Calculated properties

Compound & Symmetry & Functional & Result \\
\hline
Y₃SeP₂ & Immm & PBEsol & conventional cell volume (12 atoms) 268.0 Å³ \\
Hf₂Fe₉Al₈ & R3̄m & r2SCAN & unit cell volume (hexagonal axes) 791.2 Å³; number of formula units Z 3 \\
Y₄In₂O₉ & Cm & SevenNet-l3i5 (machine-learned potential) & unit cell volume 412.6 Å³; number of atoms in the cell 30; volume per atom 13.75 Å³ \\
barium disulfide & Cmcm & PBEsol & unit-cell volume (Z = 4) 364.4 Å³ \\
Cd2Zn3Se2Te3 & Cm & Stillinger-Weber (force field) & volume of the conventional unit cell 562.1 Å³; number of atoms in the cell 20; volume per atom 28.11 Å³ \\
CuSn₂As₃ & Cc & MACE-MPA-0 (machine-learned potential) & volume of the conventional unit cell 631.2 Å³; number of atoms in the cell 24 \\
K₄SeS & P4/mmm & PET-OMAD-S (machine-learned potential) & unit cell volume 208.8 Å³; number of formula units Z 1 \\
BaLaAgTeS2 & Cmcm & r2SCAN+rVV10 & conventional cell volume (Z = 4) 726.2 Å³; volume per atom 30.26 Å³ \\
K₆Na₈Mn₂O₉ & P3̄ & PBE+U & volume of the unit cell 439.2 Å³; number of atoms in the cell 25 \\
TiCrBeB & Pmmn & r2SCAN & cell volume V (Z = 2) 82.64 Å³ \\
Mg₂Al₂MnS₆ & C2/m & r2SCAN & conventional cell volume 393.1 Å³; number of atoms in the cell 22 \\
SrHF & P-62m & optB86b-vdW & unit cell volume (Z = 3) 135.1 Å³; volume per atom 15.01 Å³ \\